DFT results

According to r²SCAN, intermetallic Y3Mg7 (C2/m) (remark: metallic, and in good metals electrons carry most of the heat) has a Pugh's ductility index (B/G) of 1.85, a longitudinal wave speed c_L of 5.02 km s⁻¹, a transverse acoustic velocity of 2.82 km s⁻¹, a mean sound speed of 3.13 km s⁻¹, a Debye temp. of 317 K and a minimum lattice contribution to the thermal conductivity of 0.68 W/(m K). At the r2SCAN+SOC level, C13H24ClNO (P-1) shows an electronic band gap at the r2SCAN+SOC level of 4.21 eV.